Formula & Symmetry & Theory & Result \\
\hline
La$_{4}$AlGa$_{3}$ & C2/m & PET-OMAD-S (machine-learned potential) & unit-cell volume 390.6 Å³; number of formula units Z 2; volume per atom 24.41 Å³ \\
TaW$_{2}$Ti & Imm2 & EAM (force field) & unit cell volume (8 atoms) 134.1 Å³ \\
Hf$_{2}$Ta & P$\bar{3}$m1 & DFT-PBEsol & unit cell volume 123.3 Å³; number of atoms in the cell 6 \\
GeSiS$_{4}$ & I$\bar{4}$ & DFT-r2SCAN & volume of the unit cell 279.0 Å³; number of formula units Z 2; volume per atom 23.25 Å³ \\